r2SCAN+rVV10 run on In2TeSe (P-6m2, hexagonal) finished: bulk over shear modulus = 1.75, longitudinal sound speed = 2.83 km/s, transverse sound speed = 1.61 km/s, mean sound speed = 1.79 km/s, Debye temperature = 167 K, minimum lattice thermal conductivity = 0.33 W/(m K)
vdW-DF-C09 run on LiLa2AgO2S2 (P-4m2, tetragonal) finished: hole mass (harmonic mean over directions) = 0.624 m_e
r2SCAN with HSE06 band edges run on roterbärite (BiCuPdSe3), substitutional Pb impurity at the Bi site finished: transition level above valence band (0/-1) = 0.06 eV, transition level below conduction band (0/-1) = 0.95 eV
r2SCAN meta-GGA run on LiReO4 (P-1, triclinic) finished: shear modulus = 16.9 GPa, Young's modulus = 42.5 GPa, Poisson ratio = 0.26, density = 4.95 g/cm³, hydrostatic bulk modulus = 28.2 GPa, universal anisotropy index = 0.34 [experimental value: density 4.81 g/cm³]
r2SCAN meta-GGA run on Sr5Ag2F12 (C2/m, monoclinic) finished: mean Bader charge (Ag) = 0.73 e, mean Bader charge (Sr) = 1.72 e, mean Bader charge (F) = -0.84 e
r2SCAN+rVV10 run on C12H12ClCuN5O6 (P-1, triclinic) finished: mean Bader charge (Cu) = 1.18 e, mean Bader charge (C) = 0.35 e, mean Bader charge (O) = -1.12 e, mean Bader charge (N) = -1.07 e, mean Bader charge (H) = 0.28 e, mean Bader charge (Cl) = 3.31 e
r2SCAN meta-GGA run on FeIrO4 (I4_1md, tetragonal) finished: elongation of the equilibrium shape = 1.15, flatness of the equilibrium shape = 1, share of the equilibrium shape on its main form of face = 38 %, mean surface energy of the equilibrium shape = 1.37 J/m², formation energy of a 5 nm particle = -1.066 eV per atom, sphericity of the equilibrium shape = 0.939
HSE06 hybrid DFT run on CuSbS3 (R-3, rhombohedral), S monovacancy (remark: further charges may be stable) finished: transition level above valence band (+2/+1) = 0.60 eV, transition level below conduction band (+2/+1) = 0.27 eV, transition level above valence band (+1/0) = 0.64 eV, transition level below conduction band (+1/0) = 0.23 eV
r2SCAN+rVV10 run on Cu(HSeO3)2·2H2O (P2_1/c, monoclinic) finished: gap slope with pressure = -9.8 meV/GPa, computed gap slope with log volume = 0.31 eV, computed least direct gap slope with log volume = 0.60 eV, log moment slope with log volume = -0.05, hydrostatic bulk modulus = 31.4 GPa
r2SCAN meta-GGA run on Sc5Co4In (P4/mmm, tetragonal) finished: shear modulus = 59.8 GPa, Young's modulus = 147 GPa, Poisson ratio = 0.23, density = 5.62 g/cm³, hydrostatic bulk modulus = 91.0 GPa, universal anisotropy index = 0.08
r2SCAN+rVV10 run on ZnSnAs2 (R3m) finished: vibrational free energy (50 K) = 28 meV/atom, vibrational free energy (100 K) = 23 meV/atom, vibrational free energy (298 K) = -33 meV/atom, vibrational free energy (600 K) = -177 meV/atom, vibrational free energy (1000 K) = -429 meV/atom
a hydrogen-like model (on r2SCAN's band mass) run on B3As2P (Cmc2_1, orthorhombic), substitutional Be impurity at the B site (remark: a hydrogen-like estimate) finished: defect's acceptor level, above the valence-band top = 0.07 eV, defect's deepest level, from the nearer band edge = 0.07 eV